Calculated properties

With r2SCAN, we obtain for ZrTaGa (P4/nmm) (remark: elastically unstable) a C11 of 164 GPa, a C12 of 171 GPa, a C13 of 80.7 GPa, a C33 of 294 GPa, a C44 of 76.2 GPa and a C66 of 122 GPa. Calculations on the (V(O) + V(O)) complex in rutile SnO₂ with r2SCAN (remark: v_O–v_O(+4) may not be converged) yield a metastable trap level Et − Ev (4+/3+) of 0.69 eV. With PBE0, we obtain for Ba31O30(OH)Br (I4mm) a density ρ of 5.86 g cm⁻³ and a signed distance to the hull of all other phases (positive above) of 29 meV/atom. Calculations on the (010) surface of Ba5Ti4MoO15 (Cmmm) (ending in half a plane of O over BaTiO, 2 O, BaTiO, 2 O and BaMoO) with r2SCAN yield a mean surface excess energy per unit area of 1.22 J m⁻² and an azimuthally averaged mean surface stress (tensile > 0) of -0.6 N/m. With r2SCAN+rVV10, we obtain for Tl₃ScPu₂Te₆ (C2/m) a nearest-neighbour Sc–Te distance of 2.96 angstrom, a nearest-neighbour Pu–Te distance of 3.12 angstrom and a nearest-neighbour Tl–Te distance of 3.40 angstrom. With vdW-DF, we obtain for TiMo₃ (Fm-3m) (under biaxial strain of +3% in the (111) plane, other dimensions fixed) an electronic DOS in a window of about ±0.2 eV centered on the Fermi energy of 0.861 states/eV per atom and a mean carrier speed at the Fermi energy of 5.284 10⁵ m/s. Calculations on the (010) facet of Ga₅PAs₃Sb (Cm) (8.1 Å slab) with LDA (remark: doubtful: it includes the strain energy of another functional's geometry) yield a specific surface energy of 0.75 J m⁻². Calculations on Rb₃Ac₂BiSe₆ (C2/m) with r2SCAN shifted to the HSE06 gap + spin-orbit coupling yield an index of refraction at 589 nm for light polarized perpendicular to the ab-plane of 2.54, a b-axis refractive index at 589 nm of 2.77 and a refractive index at 589 nm for light polarized along a of 2.77. With r2SCAN+rVV10 with HSE06 band edges, we obtain for Pm(In) in K₂LiInAs₂ (Cmce) (at the allowed chemical potentials that minimize its formation energy) an energy of defect formation with the Fermi level at the gap centre of 0.40 eV. With r2SCAN, we obtain for Sr₂PdCu₆Si (R-3m) a hyperbolic spectral bandwidth Δ(ħω) of 0.00 eV and a mean imaginary part of the interband dielectric function from 800 to 2500 nm of 31. Calculations on Sc₄Co₂CuGa (R-3m) with r2SCAN yield a reflection dip wavelength λ_dip of 410 nm and a reflectance at the dip minimum of 40 %. With r2SCAN+rVV10, we obtain for Bi₁₄PdBr₁₆ (P-1) a C24 of 2.2 GPa, a C25 of -2.0 GPa, a C26 of 0.1 GPa, a C34 of 1.5 GPa, a C35 of 0.7 GPa and a C36 of 2.1 GPa. Calculations on Sc6IrSb2 (P-62m) with r2SCAN yield a Sb quadrupolar asymmetry parameter ηQ of 0.00. With r2SCAN+U and HSE06, we obtain for 12R-Rb₂LiFeF₆ a maximum polar LO phonon wavenumber of 563 cm-1. With PBEsol+D3, we obtain for InGaS₃ (Cmc2₁) a hole effective mass mh* harmonically averaged over directions of 0.782 m0. With r2SCAN+U, we obtain for the (100) facet of NiMnO₂F₂ (P2/c) (terminated by a half-occupied layer of F, with a half-occupied layer of Ni, a half-occupied layer of F and O beneath, from the bulk band edges) a surface electron affinity χ of 6.07 eV.